At the r2SCAN, with independent particles level, Sc3TaZn3 (R3m) shows an imaginary part of the film's refractive index at 365 nm of 2.29 and a refractive index n of the film at 365 nm of 2.15.